Within r2SCAN, R-Nb2O5 (C2/m) is found to have a unit-cell volume of 196.4 Å³, a number of formula units Z of 2 and a volume per atom of 14.03 Å³. Within PBE, MoUPa2 (Fm-3m) is found to have a unit cell volume (Z = 4) of 341.1 Å³. Within r2SCAN, IrW2N (P-6m2) is found to have a unit cell volume (4 atoms) of 50.24 Å³. TiNi2S3 (P21/m) was studied in r2SCAN+rVV10, where its unit cell volume equals 202.1 Å³ and its number of formula units Z equals 2. TcCuAc2O6 (P21/c) was studied in r2SCAN+rVV10, where its unit cell volume equals 257.2 Å³ and its number of formula units Z equals 2. Within PBE, Al9Ni2Ba (P6/mmm) is found to have a conventional cell volume (12 atoms) of 217.2 Å³. Cu2LiKCl4 (I222) was studied in HSE06, where its volume of the unit cell (16 atoms) equals 402.9 Å³. CuMnTi2 (P4/mmm) was studied in r2SCAN, where its unit cell volume (4 atoms) equals 54.44 Å³. VSi5C6 (P3m1) was studied in MS-B86bl, where its unit cell volume (12 atoms) equals 128.5 Å³. FeCo (Pm-3m) was studied in MEAM (force field), where its cell volume equals 23.36 Å³ and its number of atoms in the cell equals 2. Ca4TeS3 (C2/m) was studied in r2SCAN+rVV10, where its volume of the unit cell (16 atoms) equals 400.0 Å³. V13Cu3 (P4/mmm) was studied in LDA, where its unit cell volume (Z = 1) equals 197.8 Å³. NiPtNb (Imm2) was studied in PBEsol, where its volume of the unit cell (Z = 2) equals 84.97 Å³. SiGe (Cmc21) was studied in r2SCAN, where its unit-cell volume (8 atoms) equals 171.6 Å³ and its volume per atom equals 21.45 Å³. Within r2SCAN, thortveitite-type Y2Si2O7 is found to have a volume of the unit cell of 286.9 Å³ and a number of atoms in the cell of 22. SnSe2 (R3m) was studied in LDA (remark: doubtful: it relaxed to a cell whose proportions differ from the given one's by over 8%), where its cell volume (hexagonal axes) equals 211.2 Å³ and its number of formula units Z equals 3. Within GFN1-xTB (tight binding), WS2 (R-3m) is found to have a conventional cell volume (hexagonal axes) of 148.1 Å³, a number of atoms in the cell of 9 and a volume per atom of 16.45 Å³. GaMg2AgSe4 (Pmn21) was studied in PBEsol, where its unit cell volume equals 404.2 Å³ and its number of formula units Z equals 2. Within r2SCAN, NiErBC (P4/nmm) is found to have a unit cell volume of 93.60 Å³, a number of formula units Z of 2 and a volume per atom of 11.70 Å³. NpAcNa2O6 (P21/c) was studied in r2SCAN, where its unit cell volume equals 301.0 Å³ and its number of formula units Z equals 2. TaFeS4 (P-6m2) was studied in PBE+D3(BJ), where its unit cell volume (6 atoms) equals 103.6 Å³ and its volume per atom equals 17.26 Å³. Within r2SCAN, CoMnSb (Pnma) is found to have a unit cell volume (Z = 4) of 198.4 Å³. Within LDA, CuSrBaO2Br (R3m) is found to have a unit cell volume (hexagonal axes, Z = 3) of 412.7 Å³. Within MACE-MPA-0 (machine-learned potential), SnNiAg2 (F-43m) is found to have a volume of the unit cell of 273.3 Å³ and a number of atoms in the cell of 16.